Calculated properties

1. monoclinic ZrNbTe4 in P2/m: r2SCAN+D4 (remark: the magnetic order is undecided) magnetic moment 0.14 μB per formula unit
2. rhombohedral Fe2O3 in R-3c: DFT-LDA (remark: other calculations of this phase find no net moment) magnetic moment 2.00 μB per formula unit
3. Ag2Ga in P-62m: MS2 magnetic moment 0.00 μB per formula unit
4. RbLiCoO3 in Cmcm: r2SCAN+U magnetic moment 0.00 μB per formula unit
5. MgAl2Te2Cl2 in P3m1: r2SCAN+rVV10 magnetic moment 0.00 μB per formula unit
6. rhombohedral Gd2MgZrO6 in R3: HSE (remark: the magnetic order is undecided) magnetic moment 0.00 μB per formula unit
7. orthorhombic Ta5V5Ge6 in Amm2: r²SCAN magnetic moment 0.00 μB per formula unit
8. trigonal ZnB4N4 in P31m: r²SCAN magnetic moment 0.00 μB per formula unit
9. trigonal ReMoS3Se in P3m1: GGA-PBE magnetic moment 0.12 μB per formula unit
10. tetragonal TiFePd2 in I4/mmm: HSEsol (remark: another spin order may be lower) magnetic moment 2.97 μB per formula unit
11. rhombohedral BeNiF6 in R-3: r2SCAN+rVV10 magnetic moment 0.00 μB per formula unit
12. CaFeSnF6 in P42nm: r2SCAN+U magnetic moment 4.00 μB per formula unit
13. monoclinic K2BeH4 in P21/m: r2SCAN+rVV10 magnetic moment 0.00 μB per formula unit
14. hexagonal GdCuSb in P63/mmc: GGA-PBE (remark: another spin order may be lower) magnetic moment 7.40 μB per formula unit
15. orthorhombic DyPdGe in Imm2: r²SCAN (remark: 4f moments left out) magnetic moment 0.00 μB per formula unit
16. monoclinic Bi4HgW3O16 in Cc: r²SCAN magnetic moment 0.00 μB per formula unit
17. monoclinic VPtSSe3 in Cm: DFT-LDA (remark: another spin order may be lower) magnetic moment 0.83 μB per formula unit
18. orthorhombic BaClF in Pnma: r²SCAN magnetic moment 0.00 μB per formula unit
19. tetragonal PdAl2S4 in P42/mcm: r2SCAN+rVV10 magnetic moment 0.00 μB per formula unit
20. tetragonal Cs2AlF5 in P4/mmm: r²SCAN magnetic moment 0.00 μB per formula unit
21. monoclinic CoPd2Mn in Cm: GGA-PBE (remark: another spin order may be lower) magnetic moment 6.28 μB per formula unit
22. hexagonal Nb3Co3GeSi2 in P-6: rVV10 (remark: another spin order may be lower) magnetic moment 1.44 μB per formula unit
23. trigonal NaCoGe2O6 in P-31m: r²SCAN magnetic moment 0.00 μB per formula unit
24. orthorhombic Hf3NiB2 in Amm2: GGA-PBE magnetic moment 0.00 μB per formula unit
25. tetragonal K2Ac2Bi2O in I4/mmm: r2SCAN+rVV10 magnetic moment 0.00 μB per formula unit
26. tetragonal FeGa2S4 in I-4: r²SCAN magnetic moment 0.00 μB per formula unit
27. triclinic SiNOF5 in P1: r2SCAN+rVV10 magnetic moment 0.00 μB per formula unit
28. K3Li3Be5F16 in P-1: r2SCAN+rVV10 magnetic moment 0.00 μB per formula unit
29. tetragonal CdMnO2 in I-42d: r2SCAN+U magnetic moment 0.00 μB per formula unit
30. tetragonal CaRuP in P4/nmm: r²SCAN magnetic moment 0.00 μB per formula unit
31. BaCo2GeO6 in P21: r2SCAN+U (remark: the magnetic order is undecided) magnetic moment 4.0 μB per formula unit
32. tetragonal PdCd3 in I4/mmm: r²SCAN magnetic moment 0.00 μB per formula unit